formula & space group & functional & atomic volume [Å^3/atom] \\
\hline
intermetallic Ba₂SrCa & Immm & DFT-r2SCAN & 57.7 \\
barium calcium scandium antimonide Ba₄Ca₃ScSb₄ & I4̄2m & DFT-PBEsol & 34.5 \\